Simulation summary

Y₃BiO₄Se₂ (Amm2, #38) by HSE06 -> volume of the conventional unit cell 354.1 Å³, number of atoms in the cell 20, volume per atom 17.70 Å³
Ta₂S₅ (Pbam, #55) by LDA -> volume of the conventional unit cell 331.8 Å³, number of atoms in the cell 14, volume per atom 23.70 Å³
NaScBr₃ (P1̄, #2) by r2SCAN+rVV10 -> volume of the conventional unit cell 534.2 Å³, number of formula units Z 4, volume per atom 26.71 Å³
BaCu₂Ge₂ (C2/m, #12) by r2SCAN -> volume of the conventional unit cell 217.1 Å³, number of formula units Z 2
NaLaS2 (I41/amd) by r2SCAN -> volume of the conventional unit cell 408.8 Å³, number of atoms in the cell 16, volume per atom 25.55 Å³
Fe₂CrVO₆ (R3, #146) by r2SCAN+U -> volume of the conventional unit cell (hexagonal axes, 30 atoms) 301.5 Å³
ZrMnIr (Cmcm, #63) by r2SCAN -> volume of the conventional unit cell 391.9 Å³, number of atoms in the cell 24
orthorhombic perovskite YGaO₃ by r2SCANh -> volume of the conventional unit cell (Z = 4) 217.8 Å³
Cd2Ge5Se12 (I-4) by r2SCAN+rVV10 -> volume of the conventional unit cell 1037 Å³, number of formula units Z 2, volume per atom 27.29 Å³
Al2PAs (Pmn21) by PBEsol -> volume of the conventional unit cell 347.1 Å³, number of formula units Z 4
cubic SrHfO3 (Pm-3m) by PBE -> volume of the conventional unit cell (5 atoms) 70.88 Å³, volume per atom 14.18 Å³
wurtzite CuCl by PET-OMat-S (machine-learned potential) -> volume of the conventional unit cell (Z = 2) 78.83 Å³
RhBiSb (P2₁/c, #14) by r2SCAN -> volume of the conventional unit cell (Z = 4) 282.1 Å³
Pb₃Si₄Ge (Pm, #6) by HSE06 -> volume of the conventional unit cell 216.8 Å³, number of formula units Z 1, volume per atom 27.10 Å³
Ba₂Mg₂TeSe₃ (Pm, #6) by LDA -> volume of the conventional unit cell 221.9 Å³, number of formula units Z 1
K₂PtP₂ (Cmcm, #63) by r2SCAN -> volume of the conventional unit cell 509.2 Å³, number of atoms in the cell 20
Zr2CSe MAX phase (P63/mmc) by r2SCAN -> volume of the conventional unit cell (Z = 2) 132.0 Å³
RbBSe₃ (P2₁/c, #14) by PET-MAD-S 1.6+D3(BJ) (machine-learned potential) -> volume of the conventional unit cell 521.4 Å³, number of formula units Z 4
ZrTa7C4 (P3m1) by r2SCAN -> volume of the conventional unit cell (12 atoms) 169.9 Å³
Ba2BiInS5 (Cmc21) by PBE0 -> volume of the conventional unit cell (Z = 4) 994.3 Å³
HfNiPb (F-43m) by r2SCAN -> volume of the conventional unit cell (Z = 4) 233.1 Å³
SiO₂ (P2₁2₁2₁, #19) by PBEsol -> volume of the conventional unit cell (24 atoms) 358.0 Å³
AuCu₃Sn₄ (C2/m, #12) by PBEsol -> volume of the conventional unit cell 309.6 Å³, number of atoms in the cell 16
In₄Ga₂Se₅S (P3m1, #156) by PET-OMat-S+D3(BJ) (machine-learned potential) -> volume of the conventional unit cell 325.9 Å³, number of formula units Z 1